orthorhombic CoCuO$_{4}$ in Cmmm by MACE-MPA-0 (machine-learned potential) => unit-cell volume (Z = 2) 114.1 Å³
hexagonal U$_{2}$Mn in P6/mmm by PBEsol => unit-cell volume (3 atoms) 47.75 Å³
tetragonal FePt$_{6}$Au in I4/mmm by PBEsol => unit-cell volume (Z = 2) 238.7 Å³
Ni5GeSi in P4/mmm by HSE06 => unit-cell volume (7 atoms) 79.86 Å³
rhombohedral Mg$_{2}$Zn$_{3}$STe$_{4}$ in R3m by PBEsol => unit-cell volume (hexagonal axes) 843.0 Å³, number of formula units Z 3
rhombohedral Mg$_{2}$Zn$_{5}$Te$_{7}$ in R3m by PET-OMat-S (machine-learned potential) => unit-cell volume (hexagonal axes) 1300 Å³, number of atoms in the cell 42
orthorhombic ordered Cu$_{2}$S$_{0.5}$Se$_{0.5}$ in Amm2 by PBE => unit-cell volume (12 atoms) 214.7 Å³
orthorhombic TiW$_{4}$N$_{6}$ in C222$_{1}$ by r2SCAN => unit-cell volume 462.4 Å³, number of formula units Z 4